DFT results

crystal	space group	functional	energy above the ground-state hull [meV per atom]	atomization energy per atom [eV per atom]	theoretical density [g/cm^3]
KSrInAs$_2$ (potassium strontium indium arsenide)	C2/m, No. 12	r²SCAN+rVV10	47	3.16	4.13